Calculated properties

Rh2GeAs (space group Pmc21) | r2SCAN+rVV10 | bulk modulus: 185 GPa
SnC2O4 (space group C2/c) | r2SCAN+rVV10 | bulk modulus: 21 GPa
VAg2 (space group Cmcm) | PBEsol (remark: not the ground state) | bulk modulus: 130 GPa
TmFe2O4 (space group C2/m) | r2SCAN+U | bulk modulus: 167 GPa